crystal; symmetry; case; functional; remark; result
glassy TiO2-doped HfO2 (13 mol% TiO2); -; -; r2SCAN with HSE06's shift; a learned potential made the glass; "calculated Tauc gap 4.258 eV; refractive index n at λ = 633 nm 2.143"
La2AuCu2; P4/mbm; -; hybrid DFT (HSE06); -; density of electronic states g(E) within roughly 0.4 eV on either side of the Fermi level 0.623 states/eV per atom
Pt3CrTe8; C2/m; -; r2SCAN+rVV10; -; stiffness matrix element C46 -14.4 GPa
Ba3RhZn; Pmmn; -; r2SCAN+rVV10; -; "ε_2 at 0.5 eV excluding the intraband (Drude) term 47; ε_2 at 0.75 eV excluding the intraband (Drude) term 30; ε_2 at 1 eV excluding the intraband (Drude) term 19; ε_2 at 1.25 eV excluding the intraband (Drude) term 21; ε_2 at 1.5 eV excluding the intraband (Drude) term 18; ε_2 at 2 eV excluding the intraband (Drude) term 15"
double perovskite Ca3WO6(001)/zircon-type GdVO4(110); -; -; r2SCAN+rVV10; -; "ideal work of separation (W_sep) 1.12 J/m2; minimum atom–atom distance between film and substrate 2.12 angstrom; interfacial dipole -1.57 eV"
Zn3STe2; C222; (001)-plane biaxial strain: -1.5%; hybrid DFT (HSE06); -; calculated band gap E_g 1.2 eV
C2/m NbTe2(20-1) on P63/mmc GaSe(0001); -; -; r2SCAN+rVV10; -; "minimum atom–atom distance between film and substrate 3.78 angstrom; interfacial dipole 0.33 eV"
CuCoNiSn2; P3m1; -; MACE-MPA-0 (machine-learned potential); -; bulk modulus B_0 111 GPa
Mo3Mn3Ir3SiGe2; Imm2; -; MACE-MPA-0 (machine-learned potential); -; "transverse wave speed c_T in a polycrystalline solid 2.763 km/s; Debye temperature from elastic wave velocities 383.2 K"
NaAg2ZnBr6; C2/c; -; hybrid DFT (HSE06); -; calculated band gap E_g 0.1 eV
indium(III) selenide (In2Se3); Cc; -; r2SCAN with spin–orbit coupling; The undoped crystal's own electrons and holes change the coefficient by 10 μV/K or more up to 10¹⁸ per cm³ at 900 K, and the second set's often at heavier doping and lower temperature too. Those values hang on the gap, and on giving electrons and holes the same relaxation time. r2SCAN usually makes a gap too narrow. HSE06 gives these bands a gap of 1.43 eV; "Seebeck coefficient along the maximum-conductivity direction at zero doping and T = 600 K -344 μV/K; Seebeck coefficient along the maximum-conductivity direction at zero doping and T = 900 K -281 μV/K; Seebeck coeff. (intrinsic, 2nd most conductive direction, 600 K) -758 μV/K; Seebeck coeff. (intrinsic, 2nd most conductive direction, 900 K) -521 μV/K; undoped Seebeck coefficient along the third-best conducting direction at 600 K -823 μV/K; undoped Seebeck coefficient along the third-best conducting direction at 900 K -561 μV/K"
Sc7Hf; Fm-3m; -; DFT (r2SCAN); -; "minimum scandium–hafnium bond distance d_min 3.26 angstrom; shortest Sc–Sc bond length 3.26 angstrom"